Calculated properties

We ran HSE06 on Ca2NiNbO6 in P21/m and found that its sizes of the largest moments within atomic spheres (Ni) is 1.14 μB and its sizes of the largest moments within atomic spheres (O) is 0.24 μB. We ran vdW-DF3-opt2 on diamond cubic Si in Fd-3m and found that its isotropic shear modulus is 62.3 GPa, its isotropic Young's modulus is 152 GPa, its isotropic Poisson's ratio is 0.221, its elastic constant C11 is 154 GPa, its elastic constant C12 is 59.5 GPa and its elastic constant C13 is 59.5 GPa. Experimentally, it has a shear modulus of 64.5 GPa, a Young's modulus of 160 GPa (300 K, nominal value), a Poisson's ratio of 0.23 (polycrystal), a C11 of 167.4 GPa (single crystal, 298 K), a C12 of 63.5 GPa (single crystal, Debye-Sears effect) and a C13 of 63.9 GPa (single crystal, literature standard; sample axes, axes 1 and 2 not cube axes). When BaCo$_2$GeO$_6$ in Cmcm is calculated with r²SCAN+U, the magnetic moment is 0.00 μB/atom. We ran r2SCAN on Ba$_2$In$_2$Rh in C2/m and found that its mean Bader charge (Ba) is 1.12 e, its mean Bader charge (Rh) is -1.19 e and its mean Bader charge (In) is -0.53 e. We ran r²SCAN+rVV10 with independent particles and HSE06's gap on As$_5$Br$_4$Ga$_5$H$_5$I in Cm and found that its spread of the onset of absorption between polarisations is 1.83 eV, its electronic permittivity by independent particles is 5.73, its limiting solar efficiency of a film 500 nm thick is 24.9 % and its absorption coefficient at 589 nm is 4.08 per μm. We ran r2SCAN on LaMg9Zn3 in C2/m and found that its bulk modulus is 48 GPa. We ran BEEF-vdW on Ti$_3$W$_2$ in R$\bar{3}$m and found that its density of states within about 0.2 eV of the Fermi level is 1.280 states/eV per atom. When amorphous Ge25Sb9Se61Te5 is calculated with r²SCAN with HSE06's shift (remark: a learned potential made the glass), the refractive index at 1550 nm is 2.704. We ran r²SCAN shifted to the HSE06 gap on Ca3La4O9 in R3 and found that its refractive index at long wavelengths is 1.90, its electronic permittivity is 3.61, its refractive index at 589 nm is 1.94, its birefringence at long wavelengths is 0.028, its birefringence at 589 nm is 0.030 and its Abbe number is 37. When InP/AlPSb (Sb content 50%) grown on InP(001) is calculated with HSE06+SOC, the hole barrier from the first layer into the second is -0.341 eV, the calculated first layer's gap is 1.384 eV and the calculated second layer's gap is 1.387 eV. We ran LDA on Al$_4$MoRu$_5$ in P4/mmm (remark: doubtful: it includes the strain energy of another functional's geometry) and found that its formation energy is -0.50 eV/atom. We ran r2SCAN on CsCdScF6 in Imma and found that its hole mass (along a) is 1.3 m_e, its hole mass (along b) is 14 m_e and its hole mass (along c) is 17 m_e.